compound & space group & theory & remark & result \\
\hline
intermetallic MnFe$_4$Ni$_{11}$ & Cm & DFT (PBE) & - & volume of the conventional unit cell (32 atoms) 360.6 Å³ \\
α-Cd$_3$P$_2$ & P4$_2$/nmc & LAK & - & volume of the conventional unit cell 1004 Å³; number of atoms in the cell 40 \\
K$_2$O$_6$Sr$_2$Te & C2/m & r2SCAN meta-GGA & - & volume of the conventional unit cell (22 atoms) 400.8 Å³ \\
intermetallic LaNiSn & P6$_3$/mmc & r2SCAN meta-GGA & doubtful: it relaxed to a cell whose proportions differ from the given one's by over 8% & volume of the conventional unit cell (Z = 2) 146.9 Å³ \\